First-principles data

## ClF8P in Pcca, (011) face
r²SCAN+rVV10 results
specific surface energy: 0.18 J/m^2

## Mg2Rb2SnTe4 in C2/m
r2SCAN results
remark: doubtful
electron effective mass: 0.42 m_0

## CuAu-type As2GaIn
r²SCAN+rVV10 results
incompressibility: 66 GPa

## LiNbO3-type ZnTiO3 in R3c, Ti vacancy
r²SCAN with HSE06 band edges results
PL FWHM (300 K, electron capture, initial charge +1): 0.80 eV

## Ag2ClF in Cmce
r2SCAN results
avg. Bader vol. (Ag): 20.4 Å^3
avg. Bader vol. (Cl): 24.5 Å^3
avg. Bader vol. (F): 14.2 Å^3

## EuH2K3O10Si3 in Pnma
r2SCAN results
electron occupation of the 1s subshell per hydrogen atom: 0.4
centre of gravity of the occupied H 1s states with respect to the top of the valence band: -6.88 eV
electron occupation of the 3p subshell per silicon atom: 0.9
centre of gravity of the occupied Si 3p states with respect to the top of the valence band: -4.42 eV
electron occupation of the 2p subshell per oxygen atom: 5.1
centre of gravity of the occupied O 2p states with respect to the top of the valence band: -2.80 eV

## SrIrIn3 in Pnma
r2SCAN results
ΔEf: -0.48 eV/atom

## germanium (Ge), substitutional gallium dopant adjacent to a substitutional phosphorus dopant (Ga_Ge–P_Ge)
r2SCAN results
pair binding energy (isolated defects minus complex) for (Ga_Ge–P_Ge)[0] formed from Ga_Ge[-1] + P_Ge[+1]: 0.54 eV